## PdSrGe2 [Cmcm]
r2SCAN meta-GGA results
energy above hull: 18 meV/atom
cohesive energy: 4.08 eV/atom
states at Fermi level: 0.44 per eV per atom
unenhanced Sommerfeld coefficient: 4.20 mJ/(mol K²)
density: 6.48 g/cm³

## A15 V3Sb
r2SCAN meta-GGA results
energy above hull: 0.0 meV/atom
cohesive energy: 4.42 eV/atom
states at Fermi level: 0.42 per eV per atom
unenhanced Sommerfeld coefficient: 4.00 mJ/(mol K²)
density: 7.73 g/cm³
formation energy with spin-orbit coupling: -0.276 eV/atom

## Co2TiSc [P4/mmm]
r2SCAN meta-GGA results
energy above hull: 33 meV/atom
cohesive energy: 4.89 eV/atom
states at Fermi level: 0.40 per eV per atom
unenhanced Sommerfeld coefficient: 3.76 mJ/(mol K²)
density: 6.10 g/cm³

## RhNiLaP2 [P4/nmm]
r2SCAN meta-GGA results
energy above hull: 5 meV/atom
cohesive energy: 5.31 eV/atom
states at Fermi level: 0.29 per eV per atom
unenhanced Sommerfeld coefficient: 3.35 mJ/(mol K²)
density: 7.51 g/cm³